DFT results

Ag2Ba2S2SeTe3Y2 (space group #8) was studied in r2SCAN, where its volume of the unit cell equals 689.6 Å³, its number of formula units Z equals 2 and its volume per atom equals 28.73 Å³.
Within vdW-DF-cx, ClEr3O3Se (space group #166) is found to have a volume of the unit cell (hexagonal axes, 48 atoms) of 832.3 Å³.